EAM (force field) predicts that the (010) facet of intermetallic TaCo6Al5 (space group Cmmm) (film 6.1 angstroms in thickness) has a surface energy σ of 1.23 J/m2.
r²SCAN+rVV10 predicts that the (10-1) facet of AsS2 (space group P21) has a surface energy σ of 0.21 J/m2.
WC gives the (110) facet of titanium iron cobalt antimonide (Ti2FeCoSb2) (space group I-42d) (film 8.3 angstroms in thickness) (remark: doubtful: it includes the strain energy of another functional's geometry) a surface energy σ of 1.88 J/m2.
r2SCAN gives the (2-1-12) facet of titanium tantalum germanide (Ti4TaGe3) (space group P-31m) a surface energy σ of 1.97 J/m2.